First-principles data

Crystal & Symmetry & Functional & Result \\
\hline
zinc-blende SiGe & F4̄3m & PET-MAD-S 1.6 (machine-learned potential) & unit-cell volume 171.3 Å³; number of formula units Z 4 \\
Fe2CoPd & R-3m & PBEsol & unit cell volume (hexagonal axes, 12 atoms) 145.6 Å³ \\
Ga2AlNAs2 & P3m1 & PBE & volume of the conventional unit cell 116.6 Å³; number of formula units Z 1; volume per atom 19.43 Å³ \\
Mo₂Co₂PtNi & P4/mmm & PET-OMat-S (machine-learned potential) & unit-cell volume (Z = 1) 79.60 Å³ \\
AgH3SO5 & P1 & r²SCAN & cell volume V (20 atoms) 244.6 Å³ \\
Mg₄CdTe₅ & R3m & PBEsol & conventional cell volume (hexagonal axes) 1007 Å³; number of formula units Z 3; volume per atom 33.57 Å³ \\
TaWRu & Amm2 & r²SCAN & unit cell volume (12 atoms) 190.8 Å³ \\
BaGaTaO5 & C2/c & PBEsol & conventional cell volume (32 atoms) 459.2 Å³ \\
CsRbSiO3 & C2/m & PBE0 & unit cell volume (24 atoms) 488.6 Å³ \\
Hf₂Ti₂VN₅ & Imm2 & SevenNet-l3i5 (machine-learned potential) & unit cell volume (Z = 2) 207.3 Å³ \\
Sn₂Ge₉Pb & P3m1 & HSEsol+SOC & cell volume V (Z = 1) 306.3 Å³ \\
SrGe₂ & Cmmm & r²SCAN & cell volume V (30 atoms) 766.2 Å³; volume per atom 25.54 Å³ \\
Mn2Al & P-62m & PBEsol & cell volume 106.7 Å³; number of formula units Z 3; volume per atom 11.86 Å³ \\
Hf₃C₂P & P3̄m1 & SevenNet-0 (machine-learned potential) & cell volume 85.53 Å³; number of formula units Z 1; volume per atom 14.26 Å³ \\
cubic SrTiO3 & Pm-3m & r²SCAN & unit-cell volume (Z = 1) 59.98 Å³ \\
TaNiAl2 & I4/mmm & SCAN & volume of the unit cell 114.0 Å³; number of formula units Z 2 \\
Cu₃AsS₄ & Pm & r²SCAN & volume of the conventional unit cell (8 atoms) 146.9 Å³ \\
HfGeO4 & P4/nbm & MACE-MPA-0 (machine-learned potential) & volume of the unit cell 124.8 Å³; number of atoms in the cell 12; volume per atom 10.40 Å³ \\
IrAsTe & P213 & r²SCAN & unit-cell volume (12 atoms) 238.8 Å³ \\
CuAuO & I4/mmm & HSE06 & unit-cell volume (24 atoms) 391.7 Å³; volume per atom 16.32 Å³ \\
K₂SnWO₆ & Fm3̄m & PBEsol & unit cell volume 508.1 Å³; number of atoms in the cell 40; volume per atom 12.70 Å³ \\
Ti₁₅CrC₁₆ & Im3̄m & r²SCAN & conventional cell volume (Z = 2) 643.2 Å³ \\
La₃Rh₂Pt & Cmcm & r²SCAN & unit cell volume 580.6 Å³; number of atoms in the cell 24 \\
V₂MoO₅ & Cmcm & r2SCAN+U & cell volume 382.7 Å³; number of atoms in the cell 32 \\
LuHfNbO₆ & Cc & r²SCAN & conventional cell volume (36 atoms) 419.0 Å³; volume per atom 11.64 Å³ \\
Ba₂P₇Br & P2₁/m & r2SCAN+rVV10 & unit cell volume 512.4 Å³; number of formula units Z 2 \\
C₄H₁₀ClNO & P1̄ & r2SCAN+rVV10 & cell volume V 297.2 Å³; number of formula units Z 2; volume per atom 8.740 Å³ \\
Ba₂Ag₆In & P3̄m1 & PBEsol & unit cell volume 214.0 Å³; number of atoms in the cell 9 \\
ZrRuFeSn & P4̄3m & PBEsol & unit cell volume (Z = 4) 248.5 Å³ \\
LaPtZn & P63/mmc & PBEsol & conventional cell volume 129.2 Å³; number of formula units Z 2 \\
TiSnSi2O8 & Pmmm & PBE & cell volume (24 atoms) 236.6 Å³; volume per atom 9.857 Å³ \\
PbSiAs2 & R3m & LDA & unit cell volume (hexagonal axes) 330.8 Å³; number of atoms in the cell 12; volume per atom 27.57 Å³ \\